We ran DFT (r2SCAN) on V<sub>2</sub>PaAgO<sub>8</sub> (P-3m1, trigonal) and found that its hull distance is 41 meV/atom, its cohesion energy is 6.03 eV/atom, its density ρ is 4.92 g cm⁻³ and its formation energy per atom including spin-orbit coupling is -2.594 eV/atom.
We ran r2SCAN+rVV10 on P6/mmm TaB2(10-11) on P6322 Ni3N(10-11) and found that its interfacial work of separation is 4.94 J m-2, its shortest interatomic distance across the interface is 1.92 Å and its work function difference (TaB<sub>2</sub> minus Ni<sub>3</sub>N) is 0.04 eV.
When RaSi<sub>2</sub>P<sub>2</sub> (P4<sub>2</sub>mc, tetragonal) is calculated with DFT (r2SCAN), the hull distance is 3 meV/atom, the cohesion energy is 4.16 eV/atom, the density ρ is 4.68 g cm⁻³ and the formation energy per atom including spin-orbit coupling is -0.646 eV/atom.
When MoTa<sub>2</sub>C<sub>2</sub> (Immm, orthorhombic) is calculated with DFT (r2SCAN), the ΔE<sub>f</sub> is -0.5 eV/atom.
We ran r2SCAN+rVV10 on NH<sub>4</sub>Mg(HSO<sub>4</sub>)(SO<sub>4</sub>)·2H<sub>2</sub>O (P-1, triclinic) and found that its average N Bader charge is -1.16 e, its average H Bader charge is 0.58 e, its average Mg Bader charge is 1.79 e, its average S Bader charge is 4.08 e and its average O Bader charge is -1.40 e.
We ran DFT (r2SCAN) on Ti2GaC MAX phase (P63/mmc) (at 300 K) (remark: metallic, and in good metals electrons carry most of the heat; the lattice part leaves out scattering by electrons, so may be too high) and found that its electronic thermal conductivity from the Wiedemann–Franz law at 300 K is 50 W/(m·K), its lattice thermal conductivity along the a axis is 18 W/(m·K), its LTC along the b-axis is 18 W/(m·K) and its κ<sub>ph</sub> ∥ c is 13 W/(m·K).
We ran DFT (PBEsol) on a NiIr<sub>2</sub>Ru<sub>3</sub>(11-20) slab (P3m1, trigonal) (film thickness 6.7 Å) and found that its surface energy σ is 3.5 J m-2.
When HfP<sub>2</sub>S<sub>6</sub> (R3, rhombohedral) is calculated with r2SCAN and r2SCAN+rVV10, the ordinary refractive index is 2.564 and the refractive index for light polarized along the c axis is 2.098.